Computed values

MgGeAs2 (space group I-42d), Al on Mg's site; hybrid DFT (HSE06) (remark: further charges may be stable); transition level above valence band (+1/0): 1.52 eV; transition level below conduction band (+1/0): 0.01 eV
calcium tin selenide (CaSnSe2) (space group R-3m); evGW@r2SCAN; calculated smallest direct gap: 1.598 eV